Calculated properties

We ran r2SCAN+rVV10 on CaCl₂ (#225) and found that its unit cell volume is 295.8 Å³ and its number of atoms in the cell is 12. When Ni₂Sn (#129) is calculated with r²SCAN, the unit cell volume is 84.75 Å³, the number of atoms in the cell is 6 and the volume per atom is 14.12 Å³. When Mg6GeO8 (Fm-3m) is calculated with MACE-MPA-0 (machine-learned potential), the unit cell volume is 611.9 Å³, the number of atoms in the cell is 60 and the volume per atom is 10.20 Å³. When CaNi₄Sn₂ (#140) is calculated with CHGNet 0.3.0 (machine-learned potential), the unit cell volume is 465.6 Å³ and the number of atoms in the cell is 28. When Pr(HPO₃)(H₂PO₂)·2H₂O (#19) is calculated with r2SCAN+rVV10, the unit cell volume is 755.5 Å³ and the number of atoms in the cell is 68. When GaLa₃ (#123) is calculated with PET-OMat-S (machine-learned potential), the unit cell volume is 127.3 Å³, the number of formula units Z is 1 and the volume per atom is 31.83 Å³. When H₃Lu₃SeTe₂ (#155) is calculated with vdW-DF-cx, the unit cell volume (hexagonal axes) is 463.6 Å³ and the number of atoms in the cell is 27. When Ir₃Ni₂Sr (#191) is calculated with r²SCAN, the unit cell volume is 97.20 Å³, the number of formula units Z is 1 and the volume per atom is 16.20 Å³. When Al₃CuZr₂ (#166) is calculated with r²SCAN, the unit cell volume (hexagonal axes) is 304.4 Å³, the number of atoms in the cell is 18 and the volume per atom is 16.91 Å³. When RuSn₃Sr (#107) is calculated with r²SCAN, the unit cell volume is 259.5 Å³ and the number of atoms in the cell is 10. We ran LDA on C₄MoSi₂W (#156) and found that its unit cell volume (8 atoms) is 89.41 Å³ and its volume per atom is 11.18 Å³. When TaNbC2 (R-3m) is calculated with LDA, the unit cell volume (hexagonal axes, 12 atoms) is 130.2 Å³. When Ag₁₁Sb (#63) is calculated with r²SCAN, the unit cell volume is 864.5 Å³ and the number of formula units Z is 4. When FrRbS (#62) is calculated with rev-vdW-DF2, the unit cell volume (Z = 4) is 452.5 Å³. When GeIr (#62) is calculated with GGA-PBEsol, the unit cell volume (Z = 4) is 123.7 Å³ and the volume per atom is 15.47 Å³. When brookite O₂Ti is calculated with PET-OMAD-S (machine-learned potential), the unit cell volume (24 atoms) is 255.1 Å³ and the volume per atom is 10.63 Å³. When CuTa₅ (#65) is calculated with r²SCAN, the unit cell volume is 204.2 Å³ and the number of formula units Z is 2. When Hf₂Si₄TiV (#47) is calculated with MACE-MPA-0 (machine-learned potential), the unit cell volume (Z = 1) is 124.1 Å³. When HgSe₄Zn₃ (#121) is calculated with HSE, the unit cell volume is 393.1 Å³ and the number of atoms in the cell is 16. We ran MACE-MPA-0 (machine-learned potential) on SeSiY₂ (#141) and found that its unit cell volume (Z = 4) is 397.3 Å³ and its volume per atom is 24.83 Å³. When As₂Ga₄NP (#82) is calculated with BLYP, the unit cell volume is 332.2 Å³ and the number of atoms in the cell is 16. When TiTa4N5 (P63/mmc) is calculated with r²SCAN, the unit cell volume (Z = 4) is 419.6 Å³. We ran r²SCAN on Bi₂SbZr (#36) and found that its unit cell volume is 434.2 Å³ and its number of atoms in the cell is 16. We ran GGA-PBEsol on CN₅Ti₆ (#164) and found that its unit cell volume (Z = 1) is 112.7 Å³. We ran r2SCAN+rVV10 on Hg2Cd2ZnTe5 (I-4m2) and found that its unit cell volume is 665.6 Å³ and its number of formula units Z is 2. We ran PET-OMat-S (machine-learned potential) on Mn₃Ni₃Sn₂ (#99) and found that its unit cell volume is 110.6 Å³ and its number of formula units Z is 1. When AlAuB₄Cd₄F₂₈ (#2) is calculated with r2SCAN+rVV10, the unit cell volume is 451.1 Å³ and the number of formula units Z is 1. We ran OFR2 on Ba₂O₄Ta (#139) and found that its unit cell volume (14 atoms) is 220.3 Å³. When Rh₂Te₃ (#162) is calculated with r²SCAN, the unit cell volume (Z = 2) is 231.3 Å³. When PbPdRb (#11) is calculated with GGA-PBEsol, the unit cell volume (6 atoms) is 193.1 Å³ and the volume per atom is 32.19 Å³. We ran MACE-MPA-0 (machine-learned potential) on CdMgO₆Zn₄ (#156) and found that its unit cell volume is 156.7 Å³, its number of atoms in the cell is 12 and its volume per atom is 13.06 Å³. When Fe₃Pd₄ (#139) is calculated with r²SCAN, the unit cell volume (14 atoms) is 194.3 Å³ and the volume per atom is 13.88 Å³.